anticotunnite Mg₂Si
functional: r²SCAN
share of sunlight that a flat surface absorbs: 47 %
plasmonic quality −ε1/ε2 at 633 nm: 0.00
reflectance at 633 nm: 55 %
transmittance of daylight through a film 10 nm thick: 13 %

CaBe2Ge2-type SrPd₂Sb₂
functional: r²SCAN
share of sunlight that a flat surface absorbs: 39 %
plasmonic quality −ε1/ε2 at 633 nm: 0.87
reflectance at 633 nm: 62 %
transmittance of daylight through a film 10 nm thick: 57 %
contrast of the reflectance between polarisations at 633 nm: 4 points